Task: estimate the r2SCAN meta-GGA result for La2Ni2GeSi (P-6m2).
Answer: C33 132.6 GPa, C44 32.44 GPa, Poisson's ratio (Voigt–Reuss–Hill average) 0.354, aggregate compressional wave velocity VP 4.521 km/s, transverse acoustic velocity vT in polycrystalline form 2.151 km/s and Debye temperature from elastic wave velocities 261.4 K

Q: What does r2SCAN meta-GGA give for bismuth(III) carbonate (I213)?
A: The energy above hull (E_hull) is 0.0 meV per atom, the cohesive energy of the solid is 5.21 eV atom⁻¹, the density is 4.75 g/cc and the energy of formation including the spin-orbit interaction is -1.348 eV atom⁻¹.